| Formula | Symmetry | Theory | Result |
|---|---|---|---|
| Sm3(BO3)S3 | P-1 | r2SCAN | strongest IR peak position 1299 cm⁻¹; IIR of the strongest band 1857 km/mol; total intensity of the IR-active modes 7645 km/mol; highest infrared-active longitudinal optical mode frequency 1339 cm⁻¹ |
| rhombohedral Ba2NF (0001)/trigonal Nd2O3 (01-11), lattice match 2 | - | r2SCAN+rVV10 | ideal work of separation 1.13 J m⁻²; minimum distance across the interface d_min 2.42 angstrom; dipole-induced potential shift at the interface -0.294 eV |